Calculated properties

ZrTaPd14 (P4/mmm) by r²SCAN -> field gradient Vzz (Zr) -1.45 ×10²¹ V/m², field gradient's asymmetry (Zr) 0.00, quadrupole coupling size (Zr) 6.17 MHz, highest NQR line (Zr) 1.85 MHz, field gradient Vzz (Ta) -6.82 ×10²¹ V/m², field gradient's asymmetry (Ta) 0.00
ReNClF5 (P2_1/m) by r2SCAN+rVV10 -> field gradient Vzz (Re) -43.1 ×10²¹ V/m², field gradient's asymmetry (Re) 0.02, quadrupole coupling size (Re) 2023 MHz, highest NQR line (Re) 607 MHz, field gradient Vzz (N) 3.14 ×10²¹ V/m², field gradient's asymmetry (N) 0.01
LaZrIn2 (P4/mmm) by r²SCAN -> field gradient Vzz (La) -11.6 ×10²¹ V/m², field gradient's asymmetry (La) 0.00, quadrupole coupling size (La) 57.9 MHz, highest NQR line (La) 12.4 MHz, field gradient Vzz (Zr) 4.72 ×10²¹ V/m², field gradient's asymmetry (Zr) 0.00
Ce6Mg23Sb (Fm-3m) by r²SCAN -> field gradient Vzz (Sb) 0.01 ×10²¹ V/m²
Ti5Mo2Rh (Pbam) by r²SCAN -> field gradient Vzz (Mo) 3.48 ×10²¹ V/m², field gradient's asymmetry (Mo) 0.94, quadrupole coupling size (Mo) 1.85 MHz, highest NQR line (Mo) 0.494 MHz, field gradient Vzz (Rh) -2.44 ×10²¹ V/m², field gradient's asymmetry (Rh) 0.83
C4H5N2O3P (P21/c) by r2SCAN+rVV10 -> field gradient Vzz (P) -2.69 ×10²¹ V/m², field gradient's asymmetry (P) 0.81
PbTh(AsO4)2 (C2/m) by r²SCAN -> field gradient Vzz (As) -7.98 ×10²¹ V/m², field gradient's asymmetry (As) 0.35, quadrupole coupling size (As) 60.0 MHz, highest NQR line (As) 30.6 MHz
BaYAgTe3 (C2/m) by r2SCAN+rVV10 -> field gradient Vzz (Y) 1.95 ×10²¹ V/m², field gradient's asymmetry (Y) 0.32
NaLaMgH6 (P3) by r²SCAN -> field gradient Vzz (Na) -0.011 ×10²¹ V/m², field gradient's asymmetry (Na) 0.00, quadrupole coupling size (Na) 0.026 MHz, highest NQR line (Na) 0.013 MHz, field gradient Vzz (La) -9.76 ×10²¹ V/m², field gradient's asymmetry (La) 0.00
CsLiCeBr5 (C2/c) by r2SCAN+U -> field gradient Vzz (Cs) 7.02 ×10²¹ V/m², field gradient's asymmetry (Cs) 0.10, quadrupole coupling size (Cs) 0.583 MHz, highest NQR line (Cs) 0.125 MHz, field gradient Vzz (Li) -0.024 ×10²¹ V/m², field gradient's asymmetry (Li) 0.67
ScHfZn (I4mm) by r²SCAN -> field gradient Vzz (Sc) -1.06 ×10²¹ V/m², field gradient's asymmetry (Sc) 0.00, quadrupole coupling size (Sc) 5.64 MHz, highest NQR line (Sc) 1.21 MHz, field gradient Vzz (Hf) 4.60 ×10²¹ V/m², field gradient's asymmetry (Hf) 0.00
AgBiSe3 (Cmcm) by r2SCAN+rVV10 -> field gradient Vzz (Ag) -6.79 ×10²¹ V/m², field gradient's asymmetry (Ag) 0.08, field gradient Vzz (Bi) -21.1 ×10²¹ V/m², field gradient's asymmetry (Bi) 0.01, quadrupole coupling size (Bi) 215 MHz, highest NQR line (Bi) 35.8 MHz